DFT results

At the r²SCAN level, Ca3Pd2Ag (space group P4/mmm, tetragonal) shows a states at the Fermi level per eV per atom of its element (Ca 3d) of 0.25, a states at the Fermi level per eV per atom of its element (Pd 4d) of 0.073 and a states at the Fermi level per eV per atom of its element (Ag 4d) of 0.022.